Within r2SCAN meta-GGA, Fe5Co6In in C2/m is found to have a volume of the conventional unit cell (Z = 2) of 288.8 Å³.
Within r2SCAN meta-GGA, PdYTm in Pnma, orthorhombic is found to have a unit cell volume (Z = 4) of 295.6 Å³.
Al₄Y₅La in P4/mmm, tetragonal was studied in r2SCAN meta-GGA, where its cell volume equals 259.1 Å³, its number of atoms in the cell equals 10 and its volume per atom equals 25.91 Å³.
ZnCu₂I₄ in Fmm2, orthorhombic was studied in GGA-PBEsol (remark: doubtful: it relaxed to a cell whose proportions differ from the given one's by over 8%), where its cell volume V (28 atoms) equals 841.5 Å³ and its volume per atom equals 30.05 Å³.
Zr₅AsPTe₄ in R3m, rhombohedral was studied in PBE+D3(BJ), where its unit cell volume (hexagonal axes) equals 759.1 Å³, its number of atoms in the cell equals 33 and its volume per atom equals 23.00 Å³.
Be₅CdS₅Se in P3m1, trigonal was studied in r2SCAN meta-GGA, where its volume of the conventional unit cell (12 atoms) equals 197.6 Å³.
Within r2SCAN meta-GGA, GaZn₄Cu₄ in I4/mmm, tetragonal is found to have a unit cell volume (18 atoms) of 230.6 Å³.
NaCaBN2 in Cmcm was studied in HSE06 hybrid DFT, where its unit-cell volume (20 atoms) equals 270.6 Å³.
BiCaSe₂F in P4/nmm, tetragonal was studied in SevenNet-l3i5+D3(BJ) (machine-learned potential), where its unit-cell volume (Z = 2) equals 233.2 Å³ and its volume per atom equals 23.32 Å³.
Within BEEF-vdW, Ba2GdInTe5 in Cmc21 is found to have a cell volume V of 1388 Å³ and a number of atoms in the cell of 36.
CuK₂Sb in Cmcm, orthorhombic was studied in GGA-PBEsol, where its volume of the unit cell equals 504.2 Å³ and its number of formula units Z equals 4.
Within GGA-PBEsol, RuCo₃Ni in Cmcm, orthorhombic is found to have a unit cell volume of 218.3 Å³ and a number of atoms in the cell of 20.
NaRhF6 in R-3 was studied in mBEEF, where its cell volume V (hexagonal axes, Z = 3) equals 331.1 Å³.
Within r2SCAN meta-GGA, Cd₂MgO₃ in Cc, monoclinic is found to have a unit cell volume (24 atoms) of 350.6 Å³.
Ga₇Fe₂₁O₄₀ in P1̄, triclinic was studied in r2SCAN+U, where its cell volume V (Z = 1) equals 746.0 Å³.
Within r2SCAN meta-GGA, GaPtRh₄ in Cmmm, orthorhombic is found to have a cell volume (Z = 2) of 168.4 Å³ and a volume per atom of 14.03 Å³.